DFT results

1. Al4TiO8 (space group C2/m), electrons: HSE06 with spin–orbit coupling 900 K Seebeck coefficient when doped to 1e+18 carriers per cubic centimeter -751 uV/K, 900 K Seebeck coefficient when doped to 1e+19 carriers per cubic centimeter -552 uV/K, 900 K Seebeck coefficient when doped to 1e+20 carriers per cubic centimeter -353 uV/K, 900 K Seebeck coefficient when doped to 1e+21 carriers per cubic centimeter -146 uV/K
2. orthorhombic ordered Ba<sub>0.375</sub>Ca<sub>0.625</sub> (space group Cmmm): r²SCAN single-crystal elastic constant C44 11.6 GPa, single-crystal elastic constant C55 14.9 GPa, single-crystal elastic constant C66 9.8 GPa
3. tetragonal CaCu<sub>4</sub>Si<sub>2</sub> (space group I4/mcm): r²SCAN density of states at the Fermi level 0.26 per eV per atom
4. triclinic Ti<sub>6</sub>VO<sub>12</sub> (space group P1): r²SCAN+U average volume per atom 10 Å³/atom